DFT results

rock-salt YP (Fm3̄m), Y 3d5/2 XPS peak / DFT-HSE06 (remark: The crystal has few states at the Fermi level, so the lifted electron may raise that level in the supercell, and the energy with it. In r2SCAN such crystals' lines lay up to 0.8 eV above those with the electron taken out) / binding energy from the Fermi level 155.46 eV